Computed values

When ordered AgCl₀.₅I₀.₂₅Br₀.₂₅ [Aem2] is calculated with r2SCAN, the total-energy difference E − E(ordered I4̄) is 0.452 meV per atom.